| Compound | Space group | Case | Theory | ω_p,intra [eV] |
|---|---|---|---|---|
| cubic LiMgIrGe | #216 | wavelength: 532, thickness: 10 | PBEsol, from the optical spectrum | 6.52 |